Computed values

## trigonal cesium scandium molybdenum oxide CsScMo2O8 (P-3m1), Mo_Sc
r²SCAN with HSE06 band edges results
remark: further charges may be stable
(2+/3+) level relative to the valence band maximum: 1.38 eV
(2+/3+) level's depth below the conduction band minimum: 3.83 eV
(1+/2+) level relative to the valence band maximum: 2.22 eV
(1+/2+) level's depth below the conduction band minimum: 2.98 eV
(0/1+) level relative to the valence band maximum: 3.11 eV
(0/1+) level's depth below the conduction band minimum: 2.09 eV

## cristobalite-like BPO4, Cu_i
DD-RSH-CAM results
remark: further charges may be stable
(1+/2+) level relative to the valence band maximum: 4.85 eV
(1+/2+) level's depth below the conduction band minimum: 7.57 eV

## Ac3Si2S8I (C2/c), Si on S's site, site 8f at 0.22 0.43 0.41
r²SCAN+rVV10 with HSE06 band edges results
remark: further charges may be stable
(1−/0) level relative to the valence band maximum: 2.15 eV
(1−/0) level's depth below the conduction band minimum: 1.86 eV
(2−/1−) level relative to the valence band maximum: 2.90 eV
(2−/1−) level's depth below the conduction band minimum: 1.10 eV

## M'-type YTaO4, Ti_Ta
r²SCAN with HSE06 band edges results
remark: further charges may be stable
(2−/1−) level relative to the valence band maximum: 5.31 eV
(2−/1−) level's depth below the conduction band minimum: 0.37 eV

## monoclinic praseodymium gallium oxide Pr4Ga2O9 (P2_1/c), Vac_Ga, site 4e at 0.28 0.69 0.87
HSE06 hybrid DFT results
remark: 4f levels left out
(0/1+) level relative to the valence band maximum: 1.33 eV
(0/1+) level's depth below the conduction band minimum: 3.82 eV
(3−/0) level relative to the valence band maximum: 2.37 eV
(3−/0) level's depth below the conduction band minimum: 2.78 eV

## monoclinic gallium aluminum nitride GaAl2N3 (Cc), Vac_Ga
HSE06 hybrid DFT results
(3−/2−) level relative to the valence band maximum: 2.99 eV
(3−/2−) level's depth below the conduction band minimum: 1.58 eV

## tetragonal InAsS4 (I-4), As_In
r²SCAN+rVV10 with HSE06 band edges results
(2−/1−) level relative to the valence band maximum: 2.50 eV
(2−/1−) level's depth below the conduction band minimum: 0.43 eV

## tetragonal calcium copper oxide CaCu2O4 (I4_1/a), Fe_Cu
HSE06 hybrid DFT results
(0/1+) level relative to the valence band maximum: 1.41 eV
(0/1+) level's depth below the conduction band minimum: 0.86 eV

## monoclinic magnesium beryllium sulfide MgBe2S3 (Cc), Be_Mg
r²SCAN with HSE06 band edges results
(0/1+) level relative to the valence band maximum: 0.15 eV
(0/1+) level's depth below the conduction band minimum: 3.96 eV

## orthorhombic strontium scandium sulfide SrSc2S4 (Pnma), Mg_Sc, site 4c at 0.06 0.25 0.39
r²SCAN with HSE06 band edges results
remark: further charges may be stable
(1−/1+) level relative to the valence band maximum: 0.16 eV
(1−/1+) level's depth below the conduction band minimum: 2.18 eV

## defect zinc-blende Si3P4, C_P
r²SCAN with HSE06 band edges results
(1−/0) level relative to the valence band maximum: 0.61 eV
(1−/0) level's depth below the conduction band minimum: 0.41 eV

## orthorhombic Li2GeO3 (Cmc2_1), F_O, site 8b at 0.15 0.18 0.4
HSE06 hybrid DFT results
(1−/1+) level relative to the valence band maximum: 4.13 eV
(1−/1+) level's depth below the conduction band minimum: 1.54 eV

## orthorhombic Cu3NbSe2S2 (Cmm2), Vac_S
r²SCAN with HSE06 band edges results
(0/1+) level relative to the valence band maximum: 1.00 eV
(0/1+) level's depth below the conduction band minimum: 1.32 eV
(1−/0) level relative to the valence band maximum: 2.04 eV
(1−/0) level's depth below the conduction band minimum: 0.28 eV

## monoclinic BiTeI (P2_1/m), Mn_Bi
HSE06 hybrid DFT results
(0/1+) level relative to the valence band maximum: 0.16 eV
(0/1+) level's depth below the conduction band minimum: 1.57 eV
(1−/0) level relative to the valence band maximum: 0.34 eV
(1−/0) level's depth below the conduction band minimum: 1.39 eV

## rhombohedral magnesium aluminum titanium oxide MgAl2TiO6 (R3), Vac_Mg
r²SCAN with HSE06 band edges results
(2−/1−) level relative to the valence band maximum: 1.94 eV
(2−/1−) level's depth below the conduction band minimum: 3.30 eV

## trigonal ordered MgTe0.5S0.5 (P3m1), Te_i
HSE06 hybrid DFT results
remark: further charges may be stable
(0/2+) level relative to the valence band maximum: 0.03 eV
(0/2+) level's depth below the conduction band minimum: 2.37 eV